Calculated properties

r2SCAN+rVV10 predicts that Cl6Cu2Ga in P-1 has a Cu–Cl nearest-neighbor distance of 2.17 Å and a Ga–Cl nearest-neighbor distance of 2.18 Å.

r2SCAN gives lanthanum beryllate in C2/c a Frohlich constant for electrons of 5.19, a polaron binding energy for electrons of 308 meV, a Frohlich coupling strength for holes of 4.58, a binding energy of the hole polaron of 269 meV and an average energy of the polar longitudinal-optic modes of 55 meV.

r2SCAN + SOC predicts that CaCu5-type Fe5Y in P6/mmm has a spin contribution to the magnetization of 1.59 T.

r2SCAN predicts that B4Se7Sr in Pmn21 has a m*_DOS (electrons) of 1.4 m_e, an effective density of states in the conduction band at 300 K of 4.4e+19 cm^-3, a splitting between the lowest and second-lowest conduction bands of 0.00 eV, an effective mass (holes) of 1.6 m_e, a hole density-of-states effective mass of 3.7 m_e and a valence band effective density of states N_v at 300 K of 1.8e+20 cm^-3.

r2SCAN+rVV10 gives Br5PuY in P21/m a magnetic moment at the Y site of 0.11 μ_B and a magnetic moment at the Pu site of 5.28 μ_B.

r2SCAN predicts that Ca3Ni4Zn4 in I-43m has a Ni–Zn nearest-neighbor distance of 2.33 Å and a Ca–Zn nearest-neighbor distance of 3.02 Å.

r2SCAN predicts that Ni8IrS8 in Fm-3m has a Ni-3d N(E_F) per eV per Ni atom of 0.81, an Ir-5d N(E_F) per eV per Ir atom of 0.39 and a S-3p N(E_F) per eV per S atom of 0.49.

PBEsol predicts that CoFe4Ga5 in P4/mmm has a cell parameter a of 2.867 Å, a cell length c of 14.33 Å, a D_calc of 8.893 g/cc and an avg. NN distance r_NN of 2.481 Å.

r2SCAN+D3(BJ) predicts that a sheet of Hf2NbSnS8 in P2/m (2 layers) has a cleaving energy of 0.4 J m-2.

r2SCAN + SOC gives CoNNi2Pd in P4/mmm an orbital moment of N for a-axis magnetisation of 0.004 μ_B.

r2SCAN+rVV10 predicts that potassium pyruvate in P21/c has an exfoliation energy per unit area of 13.9 meV Å⁻², an exfoliation energy per atom of 16 meV/atom, a monolayer ionization potential of 5.55 eV and an electron affinity of an isolated layer of 2.56 eV.

r2SCAN gives IrVZr in Amm2 a reflectance at 450 nm of 55 %, a reflectance at 550 nm of 58 %, a reflectance at 633 nm of 59 % and a reflectance at 650 nm of 59 %.

HSE06 + SOC predicts that Ba3S8Ta2 in P2/m has a σ/τ in the direction of maximum conductivity at zero doping and T = 900 K of 0.0014 ×10¹⁸ per Ω m s, a σ/τ (no doping, second principal direction, T = 900 K) of 0.00081 ×10¹⁸ per Ω m s and an undoped electrical conductivity over relaxation time along the third principal axis at 900 K of 0.00064 ×10¹⁸ per Ω m s.

r2SCAN predicts that Ca2AgRuO6 in R3 has a pressure derivative of the band gap of 25.1 meV/GPa, a calculated volumetric deformation potential of the energy gap of -2.35 eV, a calculated dE_g^dir/d ln V of -2.58 eV, a volume scaling exponent of the magnetic moment of -0.48 and an inverse volume compressibility of 93.6 GPa.

r2SCAN gives N8Ti7 in Fm-3m a ΔH_f of -1.8 eV per atom.

r2SCAN predicts that Ti3Ni12Ga in P-6m2 has a plasma energy of 2.09 eV, a Fermi velocity v_F (rms) of 1.84 ×10⁵ m/s, a resistivity–mean free path product (ρλ) of 28.4 ×10⁻¹⁶ Ω m², a plasma frequency along the direction where it is lowest of 1.90 eV, a largest intraband plasma frequency of 2.18 eV and a ρ × λ (best axis) of 26.6 ×10⁻¹⁶ Ω m².

PBEsol + SOC gives TiTaN in P3m1 an electron-phonon coupling strength of 0.20, a proportion of the total e-ph coupling strength λ carried by the three lowest-lying branches of 46 %, a T_c of 0.00 K, an anisotropic T_c of 0.00 K, an electronic specific heat coefficient γ including electron-phonon enhancement of 2.2 mJ/(K² mol of formula units) and a spin-summed Fermi-level DOS of 0.26 per eV per atom.

r2SCAN gives HfPdZn2(110) in F-43m (6.7 Å thick film) an E_surf of 1.6 J m-2.

r2SCAN predicts that CrTb6Te2(21-30) in P-62m has an E_surf of 0.8 J m-2.

HSE06 + SOC predicts that an Al0.6875Ga0.3125N/AlN heterostructure on Al0.54Ga0.46N(10−10) (remark: this method failed a lab check: barrier for holes) has a valence-band offset (Al0.6875Ga0.3125N minus AlN) of 0.354 eV.

r2SCAN predicts that CrLa4OS6 in Cm has a magnetic moment per atom of 0.0 μB per atom.

r2SCAN predicts that AuIn5La6 in Immm has an In 5s orbital occupancy per atom of 1.2, a centroid of the occupied In 5s PDOS (E_F = 0) of -5.35 eV, an In 5p orbital occupancy per atom of 2.0 and a centroid of the occupied In 5p PDOS (E_F = 0) of -1.44 eV.

r2SCAN+rVV10 gives Ag2BaGeS4(001) covered by BAs(100) a shortest interfacial contact distance of 2.00 Å.

PBEsol gives AgCuIn2S4(100) in I-42m (14.1 Å thick film) a surface EA of 5.5 eV.

r2SCAN+U predicts that RbW2MoO8 in P-3m1 has a calculated min. direct gap of 3.25 eV and a calculated band-gap energy (incl. SOC) of 3.02 eV.

r2SCAN+U gives EuFeO6Te in P-31c a valence band effective density of states N_v at 300 K of 1.8e+20 cm^-3, a ΔE to next VB (same spin) of 0.03 eV and an absolute VBM↑–VBM↓ separation of 0.85 eV.

r2SCAN gives V2S3 in P21/c a V-3d N(E_F) per eV per V atom of 0.43 and a S-3p N(E_F) per eV per S atom of 0.13.

r2SCAN+rVV10 gives AgBa2CuP2 in P-6m2 an interband absorption onset energy of 1.16 eV, a solar absorptance at zero transmittance of 63 %, a visible light transmittance of a 10 nm film of 29 %, an energy width ΔE of the hyperbolic window of 0.00 eV and a ⟨ε_2^inter⟩ (800–2500 nm) of 0.96.

r2SCAN gives As3Pd4Sr in P4/mmm a Sr-4d N(E_F) per eV per Sr atom of 0.30, a Pd-4d N(E_F) per eV per Pd atom of 0.42, an As-4s N(E_F) per eV per As atom of 0.061 and an As-4p N(E_F) per eV per As atom of 0.47.

r2SCAN predicts that B6BaF2O24Si3Y6 in P3m1 (remark: signs depend on the cell's orientation) has a piezoelectric modulus d15 of -6.5 pC/N, a piezoelectric modulus d22 of 0.5 pC/N, a piezoelectric modulus d31 of 0.7 pC/N and a piezoelectric modulus d33 of -3.4 pC/N.

r2SCAN+U shifted to the HSE06 gap predicts that F4KV in Pna21 has a refractive index in the long-wavelength limit of 1.47, an electronic dielectric constant of 2.16, a real refractive index (589 nm) of 1.48, a long-wavelength birefringence of 0.046, an optical birefringence at 589 nm of 0.048 and an Abbe number V_d of 61.

r2SCAN predicts that Ca2PdPt2Sr2 in R3m has a D_calc of 6.824 g/cc, an avg. NN distance r_NN of 3.081 Å, a cell parameter a of 5.058 Å, a cell length c of 24.78 Å, an average bond length from Ca to its 5 closest atoms of 3.092 Å and an average bond length from Sr to its 5 closest atoms of 3.099 Å.